DFT results

Crystal & Symmetry & Method & Result \\
\hline
IrPdAl$_{4}$ & No. 12 & r2SCAN+SOC & volume of the conventional unit cell 172.6 Å³; number of formula units Z 2 \\
Ti7Si3 & Im-3m & r2SCAN & cell volume 669.2 Å³; number of atoms in the cell 40 \\
KNaCu$_{2}$Te$_{2}$ & No. 12 & r2SCAN+D3(BJ) & volume of the unit cell (12 atoms) 302.5 Å³ \\
W$_{3}$S$_{2}$Se$_{2}$Te$_{2}$ & No. 156 & r2SCAN+D3(BJ) & unit cell volume (9 atoms) 195.1 Å³ \\
SnSi$_{3}$O$_{8}$ & No. 12 & SevenNet-l3i5 (machine-learned potential) & conventional cell volume (24 atoms) 216.3 Å³ \\
V$_{2}$Fe$_{2}$BiAs & No. 115 & SevenNet-l3i5 (machine-learned potential) & volume of the conventional unit cell 94.85 Å³; number of atoms in the cell 6; volume per atom 15.81 Å³ \\
BaCdSbF & No. 129 & LDA & unit cell volume 191.8 Å³; number of atoms in the cell 8 \\
Ni$_{5}$Pd & No. 123 & EAM (force field) & volume of the unit cell 69.90 Å³; number of atoms in the cell 6 \\
Er$_{2}$PdAg & No. 123 & PBEsol & cell volume V (4 atoms) 86.58 Å³ \\
Sc$_{4}$Ru$_{3}$In & No. 123 & PET-OMat-S (machine-learned potential) & cell volume V (8 atoms) 143.2 Å³ \\
TaAu & P4/nmm & PBE & unit cell volume (4 atoms) 71.48 Å³ \\
BaCuP & P63/mmc & r2SCAN+rVV10 & cell volume (Z = 2) 137.9 Å³ \\
Ge$_{2}$Si$_{3}$ & No. 12 & PET-OMAD-S (machine-learned potential) & unit cell volume 419.8 Å³; number of formula units Z 4; volume per atom 20.99 Å³ \\
SrHg$_{2}$Mg$_{2}$ & No. 139 & HSE06 & unit-cell volume 269.5 Å³; number of atoms in the cell 10 \\
LaLuAl$_{2}$O$_{6}$ & No. 155 & revPBE & unit cell volume (hexagonal axes, Z = 3) 329.9 Å³ \\
Sr$_{2}$ScO$_{3}$F & No. 129 & MS-PBEl & unit-cell volume 219.2 Å³; number of atoms in the cell 14 \\
CsBaRhH6 & F-43m & r2SCAN & cell volume V 586.4 Å³; number of atoms in the cell 36; volume per atom 16.29 Å³ \\
YScO3 & P63cm & r2SCAN & unit-cell volume 401.1 Å³; number of formula units Z 6; volume per atom 13.37 Å³ \\
BaSrZr$_{2}$O$_{6}$ & No. 123 & SevenNet-l3i5 (machine-learned potential) & unit-cell volume 150.9 Å³; number of formula units Z 1 \\
AlIn$_{2}$GaAs$_{2}$P$_{2}$ & No. 35 & LDA & unit cell volume (16 atoms) 375.7 Å³ \\
ScSiGeNbO$_{8}$ & No. 119 & PBEsol & volume of the conventional unit cell (24 atoms) 259.1 Å³ \\
D019 Fe$_{3}$Ge & - & PET-OMat-S (machine-learned potential) & volume of the unit cell (Z = 2) 95.57 Å³ \\
Pb$_{3}$Bi$_{2}$S$_{6}$ & No. 63 & r2SCAN+D4 & volume of the conventional unit cell (44 atoms) 1144 Å³ \\
CdSe & No. 160 & r2SCAN & volume of the conventional unit cell (hexagonal axes, 30 atoms) 866.0 Å³ \\
Co$_{3}$Ge$_{2}$Si & No. 191 & r2SCAN+rVV10 & volume of the unit cell 78.12 Å³; number of atoms in the cell 6; volume per atom 13.02 Å³ \\
ReSTe & No. 160 & r2SCAN+D3(BJ) & volume of the conventional unit cell (hexagonal axes) 187.7 Å³; number of formula units Z 3 \\
CaBi & P63/mmc & r2SCAN & cell volume 274.2 Å³; number of formula units Z 4 \\
TiSiC$_{2}$ & No. 31 & PBEsol & volume of the unit cell 92.44 Å³; number of atoms in the cell 8 \\
MnSb & No. 194 & MACE-MPA-0 (machine-learned potential) & unit-cell volume 80.73 Å³; number of atoms in the cell 4; volume per atom 20.18 Å³ \\
Mn5Si3O12 & Ia-3d & B3LYP & unit cell volume (160 atoms) 1699 Å³ \\
α-NaFeO2-type SrHfN$_{2}$ & No. 166 & PBE & unit-cell volume (hexagonal axes) 173.5 Å³; number of atoms in the cell 12 \\
HfTaSb & I4/mmm & r2SCAN & unit-cell volume (12 atoms) 249.0 Å³; volume per atom 20.75 Å³ \\